Within r2SCAN, cubic perovskite barium lithium hydride is found to have a volume of the unit cell (5 atoms) of 63.95 Å³. Within r2SCANh, orthorhombic W23TcN48 (C222) is found to have a conventional cell volume of 2959 Å³ and a number of formula units Z of 2. NaPd6Si4 (P-6m2) was studied in r2SCAN, where its unit cell volume (Z = 1) equals 166.2 Å³ and its volume per atom equals 15.11 Å³. Within WC, orthorhombic ScGa2YN4 (Pmm2) is found to have a volume of the conventional unit cell (8 atoms) of 110.4 Å³.